- cubic ZnCo2Te4 in Fd-3m, 600 K: r2SCAN median mean free path Λ of thermal energy carriers 63 nm, median phonon group velocity (heat-carrying modes) 2.2 km/s, median lifetime of the phonons responsible for heat conduction 25 ps
- cubic Ba16Ga8TaNb7O48 in Fm-3m: r2SCAN mean atomic volume 13.1 Å³ per atom
- InAl3N4 in Cm, Er on In's site: r2SCAN with HSE06 band edges (remark: 4f levels left out) donor level (+/0) above Ev 0.10 eV, donor level (+/0) below Ec 3.40 eV
- orthorhombic LuTe3 (lutetium tritelluride) in Cmcm, holes: r2SCAN + spin-orbit coupling (remark: The undoped crystal's own electrons and holes change the coefficient by 10 μV/K or more up to 10²⁰ per cm³ at 300 K, up to 10²¹ at 600 K and up to 10²¹ at 900 K, and the second set's often at heavier doping and lower temperature too. Those values, of which some even have their sign reversed, hang on the overlap, and on giving electrons and holes the same relaxation time. r2SCAN can close a real gap) S (900 K, doping 1e+18 cm⁻³) -10 uV/K, S (900 K, doping 1e+19 cm⁻³) -10 uV/K, S (900 K, doping 1e+20 cm⁻³) -10 uV/K, S (900 K, doping 1e+21 cm⁻³) -13 uV/K
- hexagonal HfZrN2(10-12) slab in P6_3/mmc: r2SCAN workfunction 3.56 eV
- monoclinic C8H14K2O12 in P2_1/c: r2SCAN+rVV10 shifted to the HSE06 gap refractive index at 589 nm at 4° to the c axis 1.51, refractive index n along [010] at λ = 589 nm 1.55, refractive index at 589 nm for light polarized almost perpendicular to the bc plane 1.65
- Y2AlGe in Amm2: r2SCAN formation energy per atom -0.80 eV atom⁻¹
- rhombohedral Ba2Mg(BO3)2 in R-3m, Dy-for-Ba substitution (Dy_Ba), in the growth regime where the defect forms most readily: r2SCAN with HSE06 band edges formation energy (charge +1, Fermi level at VBM) -2.17 eV, formation energy (charge 0, Fermi level at VBM) 2.42 eV, formation energy (charge -1, Fermi level at VBM) 7.79 eV, formation energy (charge -2, Fermi level at VBM) 14.11 eV, formation energy (charge -3, Fermi level at VBM) 20.91 eV